DFT results

Q: What does PBEsol+DMFT give for IrCo<sub>4</sub>Ni<sub>3</sub> (No. 156)?
A: The coefficient of the T-linear term in the electronic heat capacity is 96.24 mJ/(mol K²).